First-principles data

RhMn2Si in F-43m, no. 216 by r2SCAN meta-GGA => abs. cross section per particle volume (small sphere in water, 400–700 nm) 13 μm²/μm³, abs. cross section per particle volume (small sphere in water, 700–1350 nm) 5.5 μm²/μm³
VTiS4 in C2/m, no. 12 by r2SCAN+rVV10 => abs. cross section per particle volume (small sphere in water, 400–700 nm) 15 μm²/μm³, abs. cross section per particle volume (small sphere in water, 700–1350 nm) 5.5 μm²/μm³
Pd5YSi in P4/mmm, no. 123 by r2SCAN meta-GGA => abs. cross section per particle volume (small sphere in water, 400–700 nm) 13 μm²/μm³, abs. cross section per particle volume (small sphere in water, 700–1350 nm) 3.4 μm²/μm³
V3C2As in P6_3/mmc, no. 194 by r2SCAN meta-GGA => abs. cross section per particle volume (small sphere in water, 400–700 nm) 16 μm²/μm³, abs. cross section per particle volume (small sphere in water, 700–1350 nm) 4.1 μm²/μm³